NiV2O6 (space group C2/m) | rev-vdW-DF2 | unit cell volume: 216.8 Å³ | number of atoms in the cell: 18
BiCu (space group Pmma) | r2SCAN+rVV10 | unit cell volume (Z = 4): 173.2 Å³
F<sub>7</sub>HfSc (space group P4<sub>2</sub>mc) | r²SCAN | unit cell volume: 253.8 Å³ | number of atoms in the cell: 18
BrC<sub>3</sub>N (space group P2<sub>1</sub>/m) | r2SCAN+D3(BJ) | unit cell volume (Z = 2): 186.2 Å³
CdCoO<sub>2</sub> (space group R3m) | MACE-MPA-0 (machine-learned potential) (remark: not the ground state) | unit cell volume (hexagonal axes): 173.0 Å³ | number of atoms in the cell: 12
A15 GaV<sub>3</sub> | GGA-PBEsol | unit cell volume (Z = 2): 106.6 Å³
AlLa<sub>2</sub>Mn<sub>2</sub>Na<sub>2</sub>O<sub>10</sub> (space group I4mm) | r²SCAN | unit cell volume: 378.4 Å³ | number of formula units Z: 2
Ca<sub>2</sub>Ga<sub>3</sub>InP<sub>4</sub> (space group P3m1) | DFT-LDA | unit cell volume (10 atoms): 207.5 Å³
B<sub>2</sub>Cl<sub>3</sub>Hf<sub>2</sub>Zr<sub>2</sub> (space group P-3m1) | r2SCAN+rVV10 | unit cell volume: 162.3 Å³ | number of atoms in the cell: 9 | volume per atom: 18.03 Å³
α-N<sub>4</sub>Si<sub>3</sub> (space group P31c) | DFT-LDA | unit cell volume (28 atoms): 289.8 Å³ | volume per atom: 10.35 Å³
KNi<sub>2</sub>P (space group Pmmn) | GGA-PBE | unit cell volume: 156.2 Å³ | number of atoms in the cell: 8
BPd<sub>2</sub> (space group P6<sub>3</sub>/mmc) | AM05 | unit cell volume: 72.23 Å³ | number of atoms in the cell: 6